tetragonal AlTiN$_{2}$ (P$\bar{4}$m2, tetragonal) was studied in SevenNet-l3i5 (machine-learned potential), where its volume of the conventional unit cell (Z = 1) equals 46.04 Å³. Within r²SCAN, BeZn3SeTe3 (Amm2) is found to have a volume of the conventional unit cell (Z = 2) of 408.8 Å³ and a volume per atom of 25.55 Å³. Within MACE-MPA-0 (machine-learned potential), orthorhombic Mo$_{3}$Nb (Immm, orthorhombic) is found to have a volume of the conventional unit cell of 260.8 Å³ and a number of atoms in the cell of 16. Pd3Pt3SiGe2 (Pm) was studied in PBEsol, where its volume of the conventional unit cell (9 atoms) equals 133.0 Å³ and its volume per atom equals 14.77 Å³. Within MACE-MPA-0 (machine-learned potential), cubic GaW$_{3}$ (Pm$\bar{3}$n, cubic) is found to have a volume of the conventional unit cell of 124.8 Å³ and a number of formula units Z of 2. Within r²SCAN, monoclinic Ti$_{3}$Hf$_{3}$C$_{2}$N$_{3}$ (Cm, monoclinic) is found to have a volume of the conventional unit cell of 262.2 Å³ and a number of formula units Z of 2. Within PET-OMat-S (machine-learned potential), rhombohedral Li$_{2}$Sb$_{2}$O$_{3}$Te$_{3}$ (R3, rhombohedral) is found to have a volume of the conventional unit cell (hexagonal axes, Z = 3) of 646.4 Å³. Within MACE-MPA-0 (machine-learned potential), rhombohedral CdMgTe$_{2}$ (R3m, rhombohedral) is found to have a volume of the conventional unit cell (hexagonal axes) of 427.9 Å³ and a number of formula units Z of 3. orthorhombic dititanium oxide (Ti$_{2}$O) (Cmcm, orthorhombic) was studied in GFN1-xTB (tight binding), where its volume of the conventional unit cell (Z = 4) equals 152.4 Å³. Within vdW-DF3-opt2, rhombohedral AuLaS$_{2}$ (R$\bar{3}$m, rhombohedral) is found to have a volume of the conventional unit cell (hexagonal axes) of 369.1 Å³ and a number of formula units Z of 3. rhombohedral SnNiF$_{6}$ (R$\bar{3}$, rhombohedral) was studied in HSE06, where its volume of the conventional unit cell (hexagonal axes, Z = 3) equals 335.4 Å³. Within r2SCAN+rVV10, Bi3O2NBr2 (Imm2) is found to have a volume of the conventional unit cell (16 atoms) of 340.6 Å³. orthorhombic TiNbSiGe (Pmmm, orthorhombic) was studied in PET-MAD-S 1.6 (machine-learned potential), where its volume of the conventional unit cell (Z = 1) equals 63.27 Å³ and its volume per atom equals 15.82 Å³. CdAl2 (Fm-3m) was studied in LDA, where its volume of the conventional unit cell (12 atoms) equals 242.5 Å³. Within r²SCAN, CuMg2IrO6 (P21/c) is found to have a volume of the conventional unit cell of 206.4 Å³ and a number of formula units Z of 2. orthorhombic BiFeO$_{4}$ (Cmmm, orthorhombic) was studied in SevenNet-l3i5 (machine-learned potential), where its volume of the conventional unit cell (12 atoms) equals 152.5 Å³. Within MS2, tetragonal Ag$_{2}$RhSc (I4/mmm, tetragonal) is found to have a volume of the conventional unit cell of 132.0 Å³, a number of formula units Z of 2 and a volume per atom of 16.50 Å³. trigonal Sc$_{6}$N (P$\bar{3}$1m, trigonal) was studied in r²SCAN, where its volume of the conventional unit cell (7 atoms) equals 150.9 Å³. AlGaIn5Sb7 (R3m, No. 160) was studied in PBEsol, where its volume of the conventional unit cell (hexagonal axes) equals 1102 Å³, its number of formula units Z equals 3 and its volume per atom equals 26.23 Å³. Within HSE12s, hexagonal Tl$_{3}$ScC$_{3}$ (P6$_{3}$/mmc, hexagonal) is found to have a volume of the conventional unit cell (Z = 2) of 231.6 Å³. Fe2Rh8Zn2SnPb3 (I4/mmm) was studied in r²SCAN, where its volume of the conventional unit cell equals 497.2 Å³ and its number of atoms in the cell equals 32. Within HSE12s+SOC, HfV2N (P4/nmm) is found to have a volume of the conventional unit cell of 100.6 Å³ and a number of atoms in the cell of 8. Within PBE, orthorhombic CdPdMgCa$_{2}$ (Imm2, orthorhombic) is found to have a volume of the conventional unit cell of 260.3 Å³ and a number of atoms in the cell of 10. monoclinic tantalum tetrachloride (TaCl$_{4}$) (C2/m, monoclinic) was studied in MS2, where its volume of the conventional unit cell equals 550.0 Å³, its number of formula units Z equals 4 and its volume per atom equals 27.50 Å³. Within r²SCAN, monoclinic calcium pyroniobate (Ca$_{2}$Nb$_{2}$O$_{7}$) (P2$_{1}$/c, monoclinic) is found to have a volume of the conventional unit cell of 649.0 Å³ and a number of formula units Z of 4. Within r2SCAN+rVV10, orthorhombic AgNa$_{2}$Sb (Cmcm, orthorhombic) is found to have a volume of the conventional unit cell of 410.9 Å³ and a number of formula units Z of 4. Within PBE, tetragonal lanthanum niobate (LaNbO$_{4}$) (P$\bar{4}$m2, tetragonal) is found to have a volume of the conventional unit cell of 76.95 Å³, a number of atoms in the cell of 6 and a volume per atom of 12.82 Å³. Within r2SCAN+rVV10, trigonal Ta$_{2}$CSeS (P3m1, trigonal) is found to have a volume of the conventional unit cell (5 atoms) of 83.00 Å³ and a volume per atom of 16.60 Å³. tetragonal Pb$_{2}$La$_{4}$O (I4/mmm, tetragonal) was studied in r²SCAN, where its volume of the conventional unit cell (14 atoms) equals 427.1 Å³ and its volume per atom equals 30.51 Å³. Within rVV10, Hf2VSe4Te2 (P3m1) is found to have a volume of the conventional unit cell of 235.2 Å³, a number of atoms in the cell of 9 and a volume per atom of 26.14 Å³. Within r2SCAN+rVV10, Se (Pmma) is found to have a volume of the conventional unit cell (4 atoms) of 95.25 Å³. MgSiSe3 (R-3) was studied in BLYP, where its volume of the conventional unit cell (hexagonal axes, 30 atoms) equals 690.5 Å³.